Simulation summary

Compound & Space group & System & Functional & Remark & Result \\
\hline
CaGa4 & C2/m & - & r2SCAN & - & theoretical band gap 0.00 eV \\
rhombohedral In$_4$GaN$_4$Sb & R3m & - & r2SCAN & - & frequency of the lowest Γ-point optical mode (negative values denote imaginary frequencies) 22.98 1/cm \\
cubic SrZn$_{12}$ intermetallic & Fm-3c & compare: mixture & PBEsol & - & GGA-PBEsol atomic volume 16.00 Å³/atom; energy of formation ΔE$_f$ (GGA-PBEsol) -0.185 eV atom⁻¹ \\
monoclinic calcium scandium telluride CaSc$_2$Te$_4$ & P2/m & - & phonons at Γ and the response to a field (r2SCAN+rVV10) & - & zero-frequency dielectric constant ε(0) given to AMSET 17.7; effective polar-optical-phonon (POP) energy 28 meV \\
tetragonal YPd$_4$CuGa$_2$ intermetallic & P4/mmm & - & HSE06 & doubtful: it includes the strain energy of another functional's geometry & formation energy -0.75 eV atom⁻¹ \\
PbSi6C & P3m1 & - & GFN1-xTB (tight binding) & without LO-TO splitting & highest-frequency Γ mode without LO–TO splitting 529 1/cm \\
K2Zn(SO4)2·6H2O & P21/c & - & r2SCAN & - & single-crystal elastic constant C11 40.8 GPa; single-crystal elastic constant C12 21.9 GPa; single-crystal elastic constant C13 21.7 GPa; single-crystal elastic constant C22 46.9 GPa; single-crystal elastic constant C23 16.9 GPa; single-crystal elastic constant C33 46.3 GPa \\
Na3PdAs3 & C2/m & - & r2SCAN & - & ε″ (interband, 0.5 eV) 19; ε″ (interband, 0.75 eV) 18; ε″ (interband, 1 eV) 10; ε″ (interband, 1.25 eV) 7.3; ε″ (interband, 1.5 eV) 5.6; ε″ (interband, 2 eV) 5.4 \\
monoclinic cesium copper indium chloride CsCuInCl$_6$ & C2 & - & r2SCAN+U+rVV10 & - & μ_Cu 0.61 μB \\
tetragonal lithium barium arsenide Li$_2$BaAs (110) surface & P4/nmm & - & r2SCAN+rVV10 & - & γ$_{surf}$ 0.58 J/m2 \\
zinc-blende GeC & F-43m & temperature: 300 & Boltzmann equation in r2SCAN & - & r2SCAN direction-averaged lattice thermal conductivity κ$_L$ at 300 K 287.1 W/(m K); lowest principal lattice thermal conductivity at 300 K from the phonon Boltzmann equation with r2SCAN force constants 287.06 W/(m K); κ$_{ph}$ anisotropy ratio (max/min, 300 K, r2SCAN-BTE) 1.00; average phonon linewidth-to-frequency ratio at 300 K from the Boltzmann transport equation with r2SCAN 0.10 %; r2SCAN BTE coherent share of κ$_{lat}$ at 300 K 1.00 % \\
RhAsCl2 & P3m1 & - & r2SCAN & - & non-SOC r2SCAN band gap 1.62 eV \\